Formula; Symmetry; Method; Remark; Energy of mixing from Mn3AlC and Sc3AlC in the Pm-3m structure [meV/atom]
ScMn2AlC; P4/mmm; MACE-MPA-0 (machine-learned potential); doubtful: the cell and its end members may not have kept one structure; 121.0